Computed values

Crystal  Symmetry  Case  Method  Cost of the cheapest exchange of two atoms by a learned potential, in cells that it relaxed and DFT didn't [eV]  Height of the lowest other order in the smallest cells, or in any if it lies clearly below the crystal, by a learned potential, in cells that it relaxed and DFT didn't [meV per atom]
Ag₂MgSiTe₄  I4̄  pair: Ag Mg  a learned potential  0.28  12